KNa2H2F (space group Amm2); r2SCAN meta-GGA; volume of the unit cell: 383.6 Å³; number of atoms in the cell: 24
TbDy2Pd (space group Pnma); r2SCAN meta-GGA; volume of the unit cell: 440.3 Å³; number of formula units Z: 4; volume per atom: 27.52 Å³
TiSbTe₂ (space group P3̄m1, No. 164); r2SCAN+rVV10; volume of the unit cell (Z = 2): 231.2 Å³; volume per atom: 28.90 Å³
Nb₂Ta₂GeSi (space group P4mm, No. 99); DFT (PBEsol); volume of the unit cell: 99.72 Å³; number of atoms in the cell: 6